Computed values

At the r²SCAN+rVV10 level, C15H10F2O (P-1) shows an electron effective mass m$_n$* (density of states) of 3.4 mₑ, an effective conduction band density of states (300 K) of 1.5e+20 cm^-3, a gap to the next-higher conduction band of 0.35 eV, a hole eff. mass of 4.3 mₑ, a m*$_{DOS}$,h of 5.7 mₑ and an effective DOS N$_v$ (T = 300 K) of 3.4e+20 cm^-3. At the DFT-r2SCAN level, Na$_2$SbO(OH)$_5$ (P-1) shows an electron effective mass m$_n$* (density of states) of 0.47 mₑ, an effective conduction band density of states (300 K) of 8e+18 cm^-3, a gap to the next-higher conduction band of 1.80 eV, a hole eff. mass of 16 mₑ, a m*$_{DOS}$,h of 17 mₑ and an effective DOS N$_v$ (T = 300 K) of 1.8e+21 cm^-3. At the r²SCAN+rVV10 level, CsErSiS4 (P212121) shows an electron effective mass m$_n$* (density of states) of 2.8 mₑ, an effective conduction band density of states (300 K) of 1.2e+20 cm^-3, a gap to the next-higher conduction band of 0.00 eV, a hole eff. mass of 2.3 mₑ, a m*$_{DOS}$,h of 5.1 mₑ and an effective DOS N$_v$ (T = 300 K) of 2.9e+20 cm^-3. At the r²SCAN+rVV10 level, RaThAs2 (R-3m) shows an electron effective mass m$_n$* (density of states) of 0.80 mₑ, an effective conduction band density of states (300 K) of 1.8e+19 cm^-3, a gap to the next-higher conduction band of 1.93 eV, a hole eff. mass of 0.62 mₑ, a m*$_{DOS}$,h of 1.2 mₑ and an effective DOS N$_v$ (T = 300 K) of 3.2e+19 cm^-3. At the r²SCAN+rVV10 level, C$_8$H$_7$CoN$_3$O$_2$S$_2$ (P-1) shows an electron effective mass m$_n$* (density of states) of 14 mₑ, an effective conduction band density of states (300 K) of 1.3e+21 cm^-3, a splitting between the lowest CB and the next like-spin CB of 0.07 eV, a hole eff. mass of 5.4 mₑ, an in-plane m$_h$* of 3.6 mₑ and a m*$_{DOS}$,h of 7.2 mₑ. At the r²SCAN+U+rVV10 level, RbMnI$_2$Br (I4cm) shows an electron effective mass m$_n$* (density of states) of 1.5 mₑ, an effective conduction band density of states (300 K) of 4.6e+19 cm^-3, a splitting between the lowest CB and the next like-spin CB of 0.45 eV, a hole eff. mass of 1.2 mₑ, a m*$_{DOS}$,h of 7.2 mₑ and an effective DOS N$_v$ (T = 300 K) of 4.8e+20 cm^-3. At the DFT-r2SCAN level, TlY(SO4)2 (C2/m) shows an electron effective mass m$_n$* (density of states) of 0.73 mₑ, an effective conduction band density of states (300 K) of 1.6e+19 cm^-3, a gap to the next-higher conduction band of 0.33 eV, a hole eff. mass of 5.3 mₑ, a m*$_{DOS}$,h of 7.5 mₑ and an effective DOS N$_v$ (T = 300 K) of 5.2e+20 cm^-3. According to DFT-r2SCAN, Na$_3$Ce$_2$PuS$_6$ (C2/m) has an electron effective mass m$_n$* (density of states) of 15 mₑ, an effective conduction band density of states (300 K) of 1.5e+21 cm^-3, a splitting between the lowest CB and the next like-spin CB of 0.02 eV, a m*$_{DOS}$,h of 26 mₑ, an effective DOS N$_v$ (T = 300 K) of 3.3e+21 cm^-3 and an energy separation to the next valence band of the same spin of 0.02 eV.